First-principles data

Task: estimate the HSE result for the Cu_i defect in monoclinic ZrO2 [P2_1/c, No. 14] (remark: further charges may be stable).
Answer: (+3/+2) level relative to the valence band maximum 0.74 eV, (+3/+2) level's depth below the conduction band minimum 4.52 eV, (+2/+1) level relative to the valence band maximum 2.47 eV, (+2/+1) level's depth below the conduction band minimum 2.79 eV, (+1/-1) level relative to the valence band maximum 4.63 eV and (+1/-1) level's depth below the conduction band minimum 0.63 eV

Q: What does r²SCAN give for Ta3WMn4 [Pmmm, No. 47]?
A: The bare Drude plasma energy is 4.30 eV, the minimum unscreened plasma energy over polarizations is 3.72 eV, the lowest bulk plasmon energy is 22.92 eV, the solar absorptance αs (opaque) is 43 %, the light transmittance τv of a 10 nm layer is 10 % and the energy width ΔE of the hyperbolic window is 0.00 eV.

Q: What does r²SCAN+SOC give for n-type carriers in InGa7O12 [P-1, No. 2]?
A: The maximum power factor per unit relaxation time (PF/τ) at 300 K is 2.1 ×10¹⁰ W/(m K² s), the maximum power factor per unit relaxation time (PF/τ) at 600 K is 5.8 ×10¹⁰ W/(m K² s) and the maximum power factor per unit relaxation time (PF/τ) at 900 K is 10 ×10¹⁰ W/(m K² s).

Task: estimate the r²SCAN result for FeNiIr2 [I-4m2, No. 119].
Answer: C11 362 GPa, C12 228 GPa, C13 207 GPa, C33 437 GPa, C44 156 GPa and C66 156 GPa

Task: estimate the r²SCAN result for CeCo4B4-type YRh4B4.
Answer: bulk resistivity times mean free path along the axis where the product is largest 17.2 ×10⁻¹⁶ Ω m²

Q: What does r²SCAN give for Nb8Al [Fmmm, No. 69]?
A: The C44 is 53.4 GPa, the C55 is 40.5 GPa and the C66 is 50.6 GPa.

Q: What does r²SCAN give for ScNi4P3 [P4/mmm, No. 123]?
A: The absorption cross section per unit volume of a small sphere in water from 400 to 700 nm is 16 μm²/μm³ and the absorption cross section per unit volume of a small sphere in water from 700 to 1350 nm is 8.4 μm²/μm³.

Q: What does DFT-LDA give for ZrVRu2 [P4/mmm]?
A: The minimum optical phonon frequency ω_min at the Γ point (imaginary modes negative) is 90.60 cm^-1.

Task: estimate the r²SCAN+rVV10 shifted to the HSE06 gap result for C9H6N2O2S [P-1, No. 2].
Answer: n∞ 1.95, optical dielectric constant 3.80, optical constant n at 589 nm 2.09, Δn(λ → ∞) 0.785, birefringence at a wavelength of 589 nm 1.060 and E_onset (direct absorption, α = 1/μm) 3.02 eV

Task: estimate the r²SCAN result for Sc3Te2Se2 [C2/m, No. 12].
Answer: cell volume per atom 25.7 Å³ per atom

Task: estimate the r²SCAN with HSE06 band edges result for the H_i defect in Li3NbO4 [P2/c, No. 13] (remark: further charges may be stable).
Answer: ZPL energy for hole capture by the -1 charge state 4.54 eV, reorganization energy for hole capture by the q = -1 defect 2.69 eV, average phonon energy ⟨ħω⟩ for hole trapping at a defect of charge -1 68 meV, lower bound on the electron–phonon coupling strength (Huang–Rhys S) for hole capture at defect charge -1 39.5, classical barrier height Eb for nonradiative h⁺ capture at q = -1 0.32 eV and emission peak energy for radiative hole capture in charge state -1 1.85 eV

Q: What does r²SCAN give for SrAu2Ge [Cmcm]?
A: The strontium 4d density of states at the Fermi energy per eV per strontium atom is 0.37, the gold 5d density of states at the Fermi energy per eV per gold atom is 0.084, the germanium 4s density of states at the Fermi energy per eV per germanium atom is 0.039 and the germanium 4p density of states at the Fermi energy per eV per germanium atom is 0.51.

Task: estimate the HSE result for LaSbP2 [Cm, No. 8].
Answer: calculated electronic band gap 0.00 eV

Task: estimate the r²SCAN result for Pd4Pt5Sn4 [I4/m, No. 87].
Answer: reflectivity at 450 nm 50 %, reflectivity at 550 nm 53 %, reflectivity at 633 nm 57 % and reflectivity at 650 nm 58 %

Task: estimate the HSE result for FePO4·2H2O [P2_1/c, No. 14].
Answer: optical dielectric constant 2.89, index of refraction (n) 1.70, birefringence magnitude 0.045, reflectance in the transparent region below the gap 0.067 and electronic polarisability 10.5 Å³ per formula unit
As measured, it has a refractive index of 1.72 (phosphosiderite, at 589 nm, mean index) and a size of the birefringence of 0.046 (phosphosiderite, at 589 nm).

Task: estimate the DFT-LDA result for Zr3S4Te2 [P3m1] (-1% biaxial strain in the (0001) plane).
Answer: D(E) averaged from about 0.2 eV below to about 0.2 eV above EF 0.279 states/eV per atom

Task: estimate the r²SCAN+rVV10 result for Sc3AlTe6 [Cmc2_1, No. 36].
Answer: E(VB) − E(VB−1) 0.17 eV

Q: What does MS2 give for Cs2K2TiTe4 [C222, No. 21] (remark: doubtful: it includes the strain energy of another functional's geometry)?
A: The ΔHf is -0.98 eV atom⁻¹.

Task: estimate the r²SCAN result for Cu2AuAlSe4 [I-42m, No. 121].
Answer: C11 76.5 GPa, C12 73.4 GPa, C13 64.9 GPa, C33 84.2 GPa, C44 18.3 GPa and C66 28.3 GPa

Task: estimate the r²SCAN shifted to the HSE06 gap result for Hf(SO4)2 [Pnma].
Answer: E_onset (direct absorption, α = 1/μm) 6.29 eV, calculated absorption edge offset above Eg 0.06 eV, E_onset (direct absorption, α = 10/μm) 6.60 eV, optical absorption coefficient for vertical transitions at a wavelength of 589 nm 0.00 per μm and ideal solar conversion efficiency of a 0.5 micron thick PV cell without phonon-assisted absorption 0.0 %

Q: What does GGA-PBEsol give for Rb2CaBr4 [C2/m]?
A: The minimum optical phonon frequency ω_min at the Γ point (imaginary modes negative) is 42.19 cm^-1.

Task: estimate the r²SCAN result for EuPtSi [P2_13, No. 198].
Answer: d ln μ/d ln V of the magnetic moment μ 0.06 and bulk modulus B 92.8 GPa

Q: What does r²SCAN give for CaTiSi2O7 [C2, No. 5]?
A: The C11 is 298 GPa, the C12 is 101 GPa, the C13 is 120 GPa, the C22 is 220 GPa, the C23 is 127 GPa and the C33 is 257 GPa.

Task: estimate the r²SCAN result for NbCo4Ga3 [R-3m, No. 166].
Answer: cell volume per atom 12.4 Å³ per atom

Q: What does DFT-LDA give for YNiAl4Sn2 [R-3m, No. 166]?
A: The calculated electronic band gap is 0.00 eV.

Task: estimate the r²SCAN result for BaCaPd2P2 [P-3m1, No. 164].
Answer: plasma energy ħω_p 4.80 eV, root-mean-square Fermi velocity 5.64 ×10⁵ m/s, λ × ρ0 15.5 ×10⁻¹⁶ Ω m², smallest principal plasma frequency 1.33 eV, maximum plasma energy ħω_p 5.80 eV and ρλ product along the best axis 11.5 ×10⁻¹⁶ Ω m²

Q: What does r²SCAN give for La3NiGa3Ge2 [P-62m, No. 189]?
A: The bare Drude plasma energy is 2.94 eV, the minimum unscreened plasma energy over polarizations is 2.86 eV, the lowest bulk plasmon energy is 13.66 eV, the solar absorptance αs (opaque) is 45 %, the light transmittance τv of a 10 nm layer is 19 % and the energy width ΔE of the hyperbolic window is 0.00 eV.

Q: What does r²SCAN give for LiAuS [Fddd, No. 70]?
A: The band center of the strongest IR absorption is 273 cm^-1, the band strength A of the most intense IR absorption is 223 km/mol, the total IR intensity is 877 km/mol and the max. polar LO freq. is 375 cm^-1.

Q: What does r²SCAN+rVV10 give for AuSn4As3 [R3m]?
A: The minimum tin–arsenic bond distance d_min is 2.63 Å and the minimum gold–tin bond distance d_min is 2.66 Å.

Q: What does HSE give for GaSn2Sb [I-42d, No. 122]?
A: The D(E) averaged from about 0.2 eV below to about 0.2 eV above EF is 0.007 states/eV per atom.

Q: What does PBEsol+SOC give for a two-dimensional structure of CoTeMoO6 [P2_12_12, No. 18] (1 layer) (remark: not the ground state)?
A: The largest atomic spin magnetic moment is 2.585 μB and the largest absolute orbital contribution to an atom's magnetic moment is 0.154 μB.

Task: estimate the r²SCAN result for bcc Ba.
Answer: one-dimensional rms displacement of Ba atoms at 298 K 0.184 Å